According to r²SCAN with spin–orbit coupling, holes in the valence band of wurtzite-stannite Cu2CdSiS4 has a (S²σ/τ)_max at T = 300 K subject to abs(S) ≥ 100 μV/K of 8.7 ×10¹⁰ W/(m K² s).
According to HSE06 with spin–orbit coupling, n-type conduction in cubic perovskite cesium tin tribromide has a (S²σ/τ)_max at T = 300 K subject to abs(S) ≥ 100 μV/K of 1.1 ×10¹⁰ W/(m K² s) and a (S²σ/τ)_max at T = 600 K subject to abs(S) ≥ 100 μV/K of 8.5 ×10¹⁰ W/(m K² s).
At the r²SCAN with spin–orbit coupling level, holes in the valence band of MgCdTe2 in #8 shows a peak relaxation-time-normalized power factor at 300 K of 7.1 ×10¹⁰ W/(m K² s), a peak relaxation-time-normalized power factor at 600 K of 19 ×10¹⁰ W/(m K² s) and a peak relaxation-time-normalized power factor at 900 K of 33 ×10¹⁰ W/(m K² s).
At the HSE06 with spin–orbit coupling level, n-type conduction in SrSn3Te4 in #123 shows a peak relaxation-time-normalized power factor at 300 K of 15 ×10¹⁰ W/(m K² s).